Crystal; Space group; Method; Volume [Å³ per atom]
LiMg2CoH4; I-42m; DFT-PBE; 9.2
HfS; P6_3/mmc, hexagonal; DFT (r2SCAN); 17.4